First-principles data

Formula  Space group  Theory  Random-phase approximation energy of formation relative to the DFT value [eV atom⁻¹]
InSe  I4/mmm  derived from r²SCAN and from the RPA on formation and cohesion (on r²SCAN's orbitals)  0.04